DFT results

1. Y3As2Bi (space group P-3m1, No. 164): MACE-MPA-0 (machine-learned potential) cell volume V (Z = 1) 161.6 Å³
2. ScPb2TaO6 (space group I4/m): r²SCAN cell volume (20 atoms) 266.9 Å³
3. CaMg2Bi2 (space group P-3m1, No. 164): HSE06 unit cell volume 150.8 Å³, number of formula units Z 1
4. NaIrH3 (space group Pm-3m, No. 221): PBEsol unit-cell volume (Z = 1) 43.95 Å³
5. tetragonal lanthanum oxide fluoride: HSE06 unit-cell volume 96.60 Å³, number of formula units Z 2
6. potassium dicyanamide (space group P2/c, No. 13): HSE06+D3 unit cell volume (Z = 2) 154.1 Å³, volume per atom 12.84 Å³
7. Cu3MgCd2P4 (space group P-42m, No. 111): PBEsol conventional cell volume (10 atoms) 180.2 Å³
8. dihafnium nitride (space group P42/mnm, No. 136): WC unit cell volume (6 atoms) 90.87 Å³, volume per atom 15.15 Å³
9. Ag3SBr (space group R3): PBEsol unit cell volume (hexagonal axes, 15 atoms) 317.0 Å³
10. MoRh2Pt (space group Cmmm, No. 65): r²SCAN volume of the unit cell (8 atoms) 115.4 Å³
11. Cu2Sb-type manganese aluminum germanide: PET-OMat-S (machine-learned potential) volume of the unit cell (6 atoms) 89.16 Å³, volume per atom 14.86 Å³
12. La2PdNiGa4 (space group Amm2): revPBE cell volume 344.1 Å³, number of formula units Z 2
13. Zn2Ga8Al (space group C2/m, No. 12): r²SCAN cell volume V (Z = 2) 409.4 Å³
14. Cu5Ag (space group F-43m, No. 216): WC unit-cell volume (24 atoms) 307.9 Å³
15. NaTlS2 (space group R-3m, No. 166): r2SCANh unit cell volume (hexagonal axes) 264.8 Å³, number of atoms in the cell 12, volume per atom 22.07 Å³
16. ZrHg3 (space group Pm-3m, No. 221): r²SCAN cell volume V 86.24 Å³, number of atoms in the cell 4
17. Ta5W3N8 (space group C2/m, No. 12): HISS+SOC unit-cell volume 328.3 Å³, number of formula units Z 2
18. Hg5Se4Te (space group R3m, No. 160): LDA unit-cell volume (hexagonal axes) 878.0 Å³, number of formula units Z 3
19. SnSiO4 (space group I41/a): r²SCAN unit cell volume 233.8 Å³, number of formula units Z 4
20. europium iron arsenide (space group I4/mmm, No. 139): PBE unit-cell volume (10 atoms) 169.7 Å³, volume per atom 16.97 Å³
21. TaRh2Al3 (space group P4/mmm): r²SCAN volume of the conventional unit cell (6 atoms) 85.81 Å³
22. Ba2Ti3O8 (space group Pmmn, No. 59): r²SCAN cell volume V (Z = 2) 333.1 Å³
23. LuAuTe2 (space group P3m1): r2SCAN+rVV10 volume of the unit cell 119.0 Å³, number of formula units Z 1
24. In2NSb (space group P3m1, No. 156): PBEsol cell volume V 89.74 Å³, number of atoms in the cell 4, volume per atom 22.44 Å³
25. LiHg2TlSe4 (space group I-42m, No. 121): optB88-vdW cell volume 473.3 Å³, number of formula units Z 2
26. InGa3Al8As12 (space group Cm, No. 8): GFN1-xTB (tight binding) unit-cell volume 1077 Å³, number of atoms in the cell 48
27. MnPSe4 (space group C2/m, No. 12): rVV10 unit cell volume (Z = 2) 261.6 Å³
28. Y3Si6N11 (space group P4bm, No. 100): MACE-MPA-0+D3(BJ) (machine-learned potential) conventional cell volume 470.7 Å³, number of formula units Z 2
29. W3HfS8 (space group P-6m2): PBE+D3(BJ) cell volume 219.1 Å³, number of formula units Z 1, volume per atom 18.26 Å³
30. C8H13NO5S (space group Cmc21, No. 36): r2SCAN+rVV10 unit cell volume 993.4 Å³, number of atoms in the cell 112
31. Ca5OS4 (space group I4/mmm): LDA volume of the unit cell 407.1 Å³, number of formula units Z 2
32. Ru2Cu3 (space group I4/mmm, No. 139): rev-vdW-DF2 unit cell volume 126.3 Å³, number of atoms in the cell 10